Q: What does r²SCAN give for In4Ag3LiTe8 (P-4)?
A: The density is 5.54 g/cm³, the energy above competing phases is 0 meV/atom and the cohesive energy is 2.85 eV/atom.

Q: What does r²SCAN give for AlGa3SbN3 (Pm)?
A: The density of states within about 0.2 eV of the Fermi level is 0.165 states/eV per atom.

Task: estimate the r²SCAN result for ZnFe2Mn (P4/mmm).
Answer: states at the Fermi level 0.63 per eV per atom

Q: What does r²SCAN give for MgSr2 (P4/mmm)?
A: The field gradient Vzz (Mg) is 0.11 ×10²¹ V/m², the field gradient's asymmetry (Mg) is 0.00, the quadrupole coupling size (Mg) is 0.513 MHz and the highest NQR line (Mg) is 0.154 MHz.

Task: estimate the r²SCAN result for Ga2Au12Ag5 (C2/m).
Answer: states at the Fermi level per eV per atom of its element (Ag 4d) 0.037, states at the Fermi level per eV per atom of its element (Au 5d) 0.075, states at the Fermi level per eV per atom of its element (Ga 4s) 0.096 and states at the Fermi level per eV per atom of its element (Ga 4p) 0.33

Task: estimate the r²SCAN result for Ba4RhAg2 (C2/m).
Answer: resistivity times mean free path along worst axis 54.7 ×10⁻¹⁶ Ω m²

Task: estimate the GGA-PBEsol result for AgLiSe (F-43m).
Answer: formation energy -0.64 eV per atom

Task: estimate the DFT-LDA result for Cu_Ir in IrZr3 (C2) (1/8 substitution).
Answer: density of states within about 0.4 eV of the Fermi level 1.170 states/eV per atom

Task: estimate the HSE06+SOC result for Cu2GeS3 (Imm2).
Answer: undoped conductivity over relaxation time (a, 600 K) 0.035 ×10¹⁸ per Ω m s, undoped conductivity over relaxation time (a, 900 K) 0.53 ×10¹⁸ per Ω m s, undoped conductivity over relaxation time (b, 600 K) 0.0061 ×10¹⁸ per Ω m s, undoped conductivity over relaxation time (b, 900 K) 0.078 ×10¹⁸ per Ω m s, undoped conductivity over relaxation time (c, 600 K) 0.010 ×10¹⁸ per Ω m s and undoped conductivity over relaxation time (c, 900 K) 0.14 ×10¹⁸ per Ω m s

Q: What does r²SCAN give for Cu6MoTi (P4/mmm)?
A: The density of states within about 0.2 eV of the Fermi level is 0.526 states/eV per atom.

Task: estimate the r2SCAN+rVV10 shifted to the HSE06 gap result for Cs3KSe4 (Immm).
Answer: calculated onset above band gap 0.47 eV, onset of direct absorption at 10 per μm 4.66 eV, direct absorption at 589 nm 0.41 per μm and efficiency of an ideal solar cell 0.5 μm thick by direct absorption 12.8 %

Task: estimate the HSE06 with spin-orbit coupling result for Sb2Te (P21/m).
Answer: band gap by HSE06 with spin-orbit coupling 0.00 eV and topological band gap by HSE06 0.00 eV

Q: What does HSEsol+SOC give for the (100) BeSr2P2 surface (Cmc2_1) (7.9 Å slab)?
A: The surface electron affinity is 2.75 eV.

Task: estimate the r2SCAN+rVV10 result for C10H16BrCuN4Se2 (C2/c).
Answer: calculated band gap 3.13 eV

Task: estimate the GGA-PBEsol result for AuCsCl6 (R-3).
Answer: volume 28.3 Å³ per atom

Q: What does r2SCAN+U give for Fe3O5B (P2/m)?
A: The gap slope with pressure is -9.6 meV/GPa, the calculated gap slope with log volume is 1.65 eV, the calculated least direct gap slope with log volume is 1.65 eV, the log moment slope with log volume is 0.10 and the hydrostatic bulk modulus is 173 GPa.

Task: estimate the r²SCAN result for In3Rh2NiSc3 (P-62m).
Answer: mean Bader basin volume (Sc) 11.3 Å³, mean Bader basin volume (Ni) 16.6 Å³, mean Bader basin volume (Rh) 25.0 Å³ and mean Bader basin volume (In) 21.4 Å³

Q: What does r²SCAN give for Bi3BS6 (Cmc2_1)?
A: The elastic constant (C44) is 9.5 GPa, the elastic constant (C55) is 13.5 GPa and the elastic constant (C66) is 15.5 GPa.

Q: What does GGA-PBEsol give for Bi2BeK3Cs (R3m)?
A: The electron effective mass is 0.22 electron masses.

Q: What does r2SCAN+rVV10 give for P6_3/mmc BN (0001) on top of R-3 Y6WO12 (10-11)?
A: The work of separation is 0.761 J/m², the shortest distance across is 1.52 Å and the interface dipole is 0.849 eV.

Task: estimate the r²SCAN result for Zn4Ag8Y (I4/mmm).
Answer: states at the Fermi level per eV per atom of its element (Y 4d) 1.08, states at the Fermi level per eV per atom of its element (Ag 4d) 0.044 and states at the Fermi level per eV per atom of its element (Zn 3d) 0.007

Task: estimate the r2SCAN+SOC result for SnCu2Se2S (Cmc2_1) (remark: The undoped crystal's own electrons and holes change the coefficient by 10 μV/K or more up to 10¹⁹ per cm³ at 300 K, up to 10²⁰ at 600 K and up to 10²⁰ at 900 K, and the second set's often at heavier doping and lower temperature too. Those values, of which some even have their sign reversed, hang on the gap, and on giving electrons and holes the same relaxation time. r2SCAN usually makes a gap too narrow. HSE06 gives these bands a gap of 0.43 eV).
Answer: undoped conductivity over relaxation time (300 K) 0.65 ×10¹⁸ per Ω m s, undoped conductivity over relaxation time (600 K) 2.0 ×10¹⁸ per Ω m s and undoped conductivity over relaxation time (900 K) 4.1 ×10¹⁸ per Ω m s

Q: What does LAK give for B5P2AsSb2 (P1) (P1 order with 56% unlike pairs) (remark: doubtful: it includes the strain energy of another functional's geometry)?
A: The energy relative to the C2 order is 6.660 meV/atom.

Q: What does r2SCAN+SOC give for Ca4AsPO (I4mm)?
A: The undoped Seebeck coefficient (900 K) is -412 μV/K.